First-principles data

Nb2VIr in Ama2 | r²SCAN | conventional cell volume (16 atoms): 254.7 Å³ | volume per atom: 15.92 Å³
orthorhombic AgTaO3 in Cmcm, orthorhombic | HSE06 | volume of the conventional unit cell: 486.8 Å³ | number of formula units Z: 8 | volume per atom: 12.17 Å³
NbRuAs in F-43m | LDA | volume of the unit cell (Z = 4): 202.2 Å³
GeO2 in Ibam, orthorhombic | r²SCAN | cell volume (36 atoms): 527.1 Å³
Ga3As2Sb in C222, orthorhombic | PET-OMat-S (machine-learned potential) | unit cell volume: 619.7 Å³ | number of atoms in the cell: 24 | volume per atom: 25.82 Å³
SrAl2B2O7 in R32 | MACE-MPA-0 (machine-learned potential) | unit cell volume (hexagonal axes): 515.4 Å³ | number of formula units Z: 3
Ni2GaO4 in Fd-3m, cubic | r²SCAN | volume of the conventional unit cell (Z = 8): 549.4 Å³
Pd3Au in Cmmm, orthorhombic | EAM (force field) | unit cell volume: 122.2 Å³ | number of atoms in the cell: 8
In4AlP4Sb in R3m | r²SCAN | conventional cell volume (hexagonal axes, 30 atoms): 793.0 Å³
SrPdS in I41md | PET-OMat-S (machine-learned potential) | unit cell volume: 264.2 Å³ | number of formula units Z: 4
Mo2N in I41/amd | MS1 | unit-cell volume: 143.2 Å³ | number of atoms in the cell: 12
Rh4PdAl5 in P4/mmm, tetragonal | SevenNet-0 (machine-learned potential) | unit-cell volume (Z = 1): 137.4 Å³
Ag3NbS4 in P-43m, cubic | PET-OMat-S+D3(BJ) (machine-learned potential) | unit cell volume (8 atoms): 209.3 Å³ | volume per atom: 26.16 Å³
AgNi7 in P4/mmm, tetragonal | r2SCAN+rVV10 | unit cell volume: 89.91 Å³ | number of atoms in the cell: 8
Ti4PbSiN2 in P-6m2 | r²SCAN | conventional cell volume (8 atoms): 109.7 Å³
Sr2RhH5 in I4mm, tetragonal | r2SCAN+rVV10 | volume of the unit cell: 216.6 Å³ | number of atoms in the cell: 16